Computed values

We ran r²SCAN on Mo2CrGe in P42/mmc and found that its volume of the unit cell (8 atoms) is 116.1 Å³ and its volume per atom is 14.51 Å³.
When Ta2ZrV2N5 in P3m1 is calculated with AM05, the unit-cell volume (Z = 1) is 100.1 Å³.
We ran r²SCAN on vanadium indium tin carbide (V4InSnC2) in P-6m2 and found that its cell volume is 106.3 Å³ and its number of formula units Z is 1.
We ran PBE on KAsSe2 in Cc and found that its cell volume (32 atoms) is 1098 Å³.
We ran vdW-DF3-opt1 on La4CuIn3 in Pmm2 and found that its unit cell volume (8 atoms) is 237.3 Å³.
We ran PBEsol on barium calcium arsenide (BaCaAs2) in P-6m2 and found that its volume of the conventional unit cell is 121.8 Å³ and its number of formula units Z is 1.
We ran SCAN+rVV10 on tin diselenide in R-3m and found that its volume of the unit cell (hexagonal axes, 9 atoms) is 241.1 Å³.
When L12-ordered Fe3Pt is calculated with PBEsol, the conventional cell volume is 50.14 Å³, the number of atoms in the cell is 4 and the volume per atom is 12.53 Å³.